DFT results

formula & symmetry & system & theory & γ$_{surf}$ [J/m^2] \\
\hline
(011) Cs$_{3}$Li$_{2}$InSn$_{3}$ surface & Pnma, #62 & - & r²SCAN & 0.20 \\
InAsO4·H2O & P-1 & (010) surface, ending in H (out of OH) over O, H, O (out of OH) and In & r²SCAN & 0.51 \\